{"compound": "CuYSeTe", "space_group": "R-3m, #166", "system": "using the LaCuSeTe cell parameters", "method": "GW (G₀W₀@r²SCAN)", "theoretical Eg^dir [eV]": 1.514}
{"compound": "HgCdS₂", "system": "slab model of the (100) surface, approx. thickness: 10 Å, orientation: {110} (parent cubic basis)", "method": "sX-LDA", "theoretical Eg^dir [eV]": 1.619}
{"compound": "YInCu2Te4", "space_group": "P2/m", "method": "GW (G₀W₀@r²SCAN)", "theoretical Eg^dir [eV]": 0.261}
{"compound": "Na2AgTlF6", "space_group": "R3", "system": "-3% biaxial strain in the (11-20) plane", "method": "HSE06", "theoretical Eg^dir [eV]": 2.883, "strain energy [meV atom⁻¹]": 5.383, "mean in-plane stress σ∥ (positive = tensile) [GPa]": -1.665}
{"compound": "Sn₂H₃Br", "space_group": "Cmcm, #63", "method": "HSE06", "theoretical Eg^dir [eV]": 1.593}
{"compound": "LiAcFeH6", "space_group": "P3m1", "system": "-0.5% uniaxial strain along [0001]", "method": "B3LYP", "theoretical Eg^dir [eV]": 3.127}
{"compound": "niobium diarsenide", "space_group": "C2/m, #12", "method": "LC-ωPBE", "theoretical Eg^dir [eV]": 2.703}
{"compound": "In₅P₄Sb", "space_group": "Imm2, #44", "method": "r2SCAN", "theoretical Eg^dir [eV]": 0.305}
{"compound": "FrNa2SbS4", "space_group": "I-42m", "method": "HSE06", "theoretical Eg^dir [eV]": 3.528}
{"compound": "SnGe₂SiSe₈", "space_group": "P-4, #81", "method": "LDA", "theoretical Eg^dir [eV]": 1.126}
{"compound": "Sr2CaSnTe2Se2", "space_group": "P2/m", "method": "PBEsol", "theoretical Eg^dir [eV]": 1.660}
{"compound": "Sr2AuAsO6", "space_group": "C2/m", "system": "-1.5% biaxial strain in the (010) plane", "method": "HSE06", "theoretical Eg^dir [eV]": 3.279, "hole effective mass mh* harmonically averaged over directions [m_0]": 2.767, "strain energy [meV atom⁻¹]": 4.564, "mean in-plane stress σ∥ (positive = tensile) [GPa]": -3.495}